According to r2SCAN meta-GGA, melt-quenched amorphous Cu75La25 (remark: a learned potential made the glass) has a density of 7.61 g/cm³.